Simulation summary

r2SCAN+U gives monoclinic Cu11Mn13O32 (#12) an energy above the convex hull of 20 meV atom⁻¹, a DOS at the Fermi level of 0.25 per eV per atom, a bare Sommerfeld coefficient of 33.0 mJ/(mol K²) and a ρ of 5.53 g cm⁻³.
r2SCAN predicts that tetragonal NaIn4F12 (#139) has an energy above the convex hull of 55 meV atom⁻¹, a cohesion energy of 3.98 eV/atom, a DOS at the Fermi level of 0.07 per eV per atom, a bare Sommerfeld coefficient of 2.9 mJ/(mol K²) and a ρ of 4.32 g cm⁻³.
r2SCAN gives monoclinic VMoNi4 (#12) an energy above the convex hull of 21 meV atom⁻¹, a cohesion energy of 4.96 eV/atom, a DOS at the Fermi level of 0.70 per eV per atom, a bare Sommerfeld coefficient of 9.84 mJ/(mol K²) and a ρ of 9.14 g cm⁻³.
r2SCAN gives hexagonal Mg2PdGa3 (#194) an energy above the convex hull of 0.0 meV atom⁻¹, a cohesion energy of 3.06 eV/atom, a DOS at the Fermi level of 0.23 per eV per atom, a bare Sommerfeld coefficient of 3.18 mJ/(mol K²) and a ρ of 6.00 g cm⁻³.
r2SCAN predicts that monoclinic IrPdGe2 (#11) has an energy above the convex hull of 0.0 meV atom⁻¹, a cohesion energy of 5.16 eV/atom, a DOS at the Fermi level of 0.21 per eV per atom, a bare Sommerfeld coefficient of 1.96 mJ/(mol K²), a ρ of 11.59 g cm⁻³ and a formation energy per atom including spin-orbit coupling of -0.401 eV/atom.
r2SCAN gives Mg2NiZn2 (Ibam) an energy above the convex hull of 115 meV atom⁻¹, a cohesion energy of 2.32 eV/atom, a DOS at the Fermi level of 0.28 per eV per atom, a bare Sommerfeld coefficient of 3.25 mJ/(mol K²) and a ρ of 4.90 g cm⁻³.
r2SCAN predicts that orthorhombic LaMgGa2 (#62) has an energy above the convex hull of 29 meV atom⁻¹, a cohesion energy of 3.44 eV/atom, a DOS at the Fermi level of 0.43 per eV per atom, a bare Sommerfeld coefficient of 4.04 mJ/(mol K²) and a ρ of 5.32 g cm⁻³.
r2SCAN+U predicts that monoclinic Ca2FePtO6 (#12) has an energy above the convex hull of 46 meV atom⁻¹, a DOS at the Fermi level of 0.53 per eV per atom, a bare Sommerfeld coefficient of 12.6 mJ/(mol K²), a ρ of 6.18 g cm⁻³ and a formation energy per atom including spin-orbit coupling of -2.040 eV/atom.
r2SCAN gives orthorhombic Ti6FeCo5 (#65) an energy above the convex hull of 0.0 meV atom⁻¹, a cohesion energy of 5.08 eV/atom, a DOS at the Fermi level of 0.55 per eV per atom, a bare Sommerfeld coefficient of 15.6 mJ/(mol K²) and a ρ of 6.63 g cm⁻³.
r2SCAN gives cubic ScPdCuZn (#216) an energy above the convex hull of 58 meV atom⁻¹, a cohesion energy of 3.88 eV/atom, a DOS at the Fermi level of 0.49 per eV per atom, a bare Sommerfeld coefficient of 4.60 mJ/(mol K²) and a ρ of 7.65 g cm⁻³.
r2SCAN+rVV10 gives tetragonal FrHgBr2Cl (#123) an energy above the convex hull of 18 meV atom⁻¹, a DOS at the Fermi level of 0.09 per eV per atom, a bare Sommerfeld coefficient of 1.05 mJ/(mol K²), a ρ of 6.24 g cm⁻³ and a formation energy per atom including spin-orbit coupling of -1.250 eV/atom.
r2SCAN predicts that tetragonal Co3NiPt4 (#139) has an energy above the convex hull of 0.0 meV atom⁻¹, a cohesion energy of 5.33 eV/atom, a DOS at the Fermi level of 0.77 per eV per atom, a bare Sommerfeld coefficient of 14.56 mJ/(mol K²), a ρ of 15.84 g cm⁻³ and a formation energy per atom including spin-orbit coupling of -0.130 eV/atom.
r2SCAN+rVV10 gives monoclinic K2SnBi2 (#12) an energy above the convex hull of 21 meV atom⁻¹, a cohesion energy of 2.46 eV/atom, a DOS at the Fermi level of 0.05 per eV per atom, a bare Sommerfeld coefficient of 0.55 mJ/(mol K²), a ρ of 5.56 g cm⁻³ and a formation energy per atom including spin-orbit coupling of -0.376 eV/atom.
r2SCAN+rVV10 gives orthorhombic Na2PuCdSb2 (#26) an energy above the convex hull of 28 meV atom⁻¹, a cohesion energy of 2.74 eV/atom, a DOS at the Fermi level of 0.31 per eV per atom, a bare Sommerfeld coefficient of 4.44 mJ/(mol K²), a ρ of 6.51 g cm⁻³ and a formation energy per atom including spin-orbit coupling of -0.562 eV/atom.
r2SCAN gives tetragonal Ti5NbPd4 (#123) an energy above the convex hull of 56 meV atom⁻¹, a cohesion energy of 5.04 eV/atom, a DOS at the Fermi level of 0.92 per eV per atom, a bare Sommerfeld coefficient of 21.8 mJ/(mol K²) and a ρ of 7.84 g cm⁻³.
r2SCAN predicts that CaSc2Pd3 (P4/mmm) has an energy above the convex hull of 0.0 meV atom⁻¹, a cohesion energy of 4.59 eV/atom, a DOS at the Fermi level of 0.57 per eV per atom, a bare Sommerfeld coefficient of 8.04 mJ/(mol K²) and a ρ of 6.49 g cm⁻³.
r2SCAN+rVV10 gives Ag2CuGeTe4 (I-4) an energy above the convex hull of 15 meV atom⁻¹, a cohesion energy of 3.13 eV/atom, a DOS at the Fermi level of 0.59 per eV per atom, a bare Sommerfeld coefficient of 11.12 mJ/(mol K²), a ρ of 6.21 g cm⁻³ and a formation energy per atom including spin-orbit coupling of -0.065 eV/atom.
r2SCAN gives rhombohedral Eu4N2HBr (#166) an energy above the convex hull of 5 meV atom⁻¹, a cohesion energy of 4.02 eV/atom, a DOS at the Fermi level of 0.71 per eV per atom, a bare Sommerfeld coefficient of 13.44 mJ/(mol K²) and a ρ of 7.51 g cm⁻³.
r2SCAN predicts that TiVP2 (P-3m1) has an energy above the convex hull of 46 meV atom⁻¹, a cohesion energy of 5.10 eV/atom, a DOS at the Fermi level of 0.55 per eV per atom, a bare Sommerfeld coefficient of 5.16 mJ/(mol K²) and a ρ of 4.41 g cm⁻³.
r2SCAN predicts that HfPd2Zn (Fm-3m) has an energy above the convex hull of 21 meV atom⁻¹, a cohesion energy of 4.69 eV/atom, a DOS at the Fermi level of 0.49 per eV per atom, a bare Sommerfeld coefficient of 4.68 mJ/(mol K²), a ρ of 11.84 g cm⁻³ and a formation energy per atom including spin-orbit coupling of -0.679 eV/atom.
r2SCAN gives V3Mo3Ru (P21/m) an energy above the convex hull of 52 meV atom⁻¹, a cohesion energy of 5.50 eV/atom, a DOS at the Fermi level of 0.53 per eV per atom, a bare Sommerfeld coefficient of 8.75 mJ/(mol K²) and a ρ of 9.01 g cm⁻³.
r2SCAN gives tetragonal Hf4FePd (#124) an energy above the convex hull of 81 meV atom⁻¹, a cohesion energy of 5.94 eV/atom, a DOS at the Fermi level of 1.03 per eV per atom, a bare Sommerfeld coefficient of 14.58 mJ/(mol K²), a ρ of 12.82 g cm⁻³ and a formation energy per atom including spin-orbit coupling of -0.245 eV/atom.
r2SCAN gives monoclinic Fe5Co (#10) an energy above the convex hull of 22 meV atom⁻¹, a cohesion energy of 4.74 eV/atom, a DOS at the Fermi level of 0.57 per eV per atom, a bare Sommerfeld coefficient of 7.98 mJ/(mol K²) and a ρ of 8.10 g cm⁻³.
r2SCAN predicts that tetragonal Pd3ZnIn2 (#123) has an energy above the convex hull of 25 meV atom⁻¹, a cohesion energy of 3.65 eV/atom, a DOS at the Fermi level of 0.33 per eV per atom, a bare Sommerfeld coefficient of 4.62 mJ/(mol K²) and a ρ of 10.45 g cm⁻³.
r2SCAN+rVV10 predicts that ZrTiTe3 (P21/m) has an energy above the convex hull of 17 meV atom⁻¹, a cohesion energy of 4.65 eV/atom, a DOS at the Fermi level of 0.41 per eV per atom, a bare Sommerfeld coefficient of 4.80 mJ/(mol K²), a ρ of 6.48 g cm⁻³ and a formation energy per atom including spin-orbit coupling of -0.966 eV/atom.
r2SCAN gives orthorhombic Sc2PtGa3 (#25) an energy above the convex hull of 81 meV atom⁻¹, a cohesion energy of 4.57 eV/atom, a DOS at the Fermi level of 0.48 per eV per atom, a bare Sommerfeld coefficient of 6.72 mJ/(mol K²), a ρ of 7.76 g cm⁻³ and a formation energy per atom including spin-orbit coupling of -0.853 eV/atom.
r2SCAN gives tetragonal Ti4Ru3Ga (#123) an energy above the convex hull of 46 meV atom⁻¹, a cohesion energy of 5.77 eV/atom, a DOS at the Fermi level of 0.47 per eV per atom, a bare Sommerfeld coefficient of 8.80 mJ/(mol K²) and a ρ of 7.99 g cm⁻³.
r2SCAN+rVV10 gives monoclinic Bi2CrSe4 (#12) an energy above the convex hull of 59 meV atom⁻¹, a cohesion energy of 3.31 eV/atom, a DOS at the Fermi level of 0.15 per eV per atom, a bare Sommerfeld coefficient of 2.45 mJ/(mol K²), a ρ of 7.21 g cm⁻³ and a formation energy per atom including spin-orbit coupling of -0.440 eV/atom.
r2SCAN gives rhombohedral CaMg2Au2Ga2 (#166) an energy above the convex hull of 33 meV atom⁻¹, a cohesion energy of 3.15 eV/atom, a DOS at the Fermi level of 0.36 per eV per atom, a bare Sommerfeld coefficient of 5.88 mJ/(mol K²), a ρ of 7.18 g cm⁻³ and a formation energy per atom including spin-orbit coupling of -0.597 eV/atom.
r2SCAN gives triclinic CoNi4Pt7 (#2) an energy above the convex hull of 45 meV atom⁻¹, a cohesion energy of 5.35 eV/atom, a DOS at the Fermi level of 0.91 per eV per atom, a bare Sommerfeld coefficient of 25.8 mJ/(mol K²), a ρ of 16.84 g cm⁻³ and a formation energy per atom including spin-orbit coupling of -0.084 eV/atom.
r2SCAN predicts that hexagonal NdAuIn (#189) (remark: 4f levels left out) has an energy above the convex hull of 0.0 meV atom⁻¹, a DOS at the Fermi level of 0.44 per eV per atom, a bare Sommerfeld coefficient of 3.12 mJ/(mol K²), a ρ of 10.38 g cm⁻³ and a formation energy per atom including spin-orbit coupling of -0.857 eV/atom.
r2SCAN gives tetragonal Ca3PuS4 (#123) an energy above the convex hull of 28 meV atom⁻¹, a cohesion energy of 5.03 eV/atom, a DOS at the Fermi level of 0.20 per eV per atom, a bare Sommerfeld coefficient of 3.76 mJ/(mol K²), a ρ of 4.42 g cm⁻³ and a formation energy per atom including spin-orbit coupling of -2.336 eV/atom.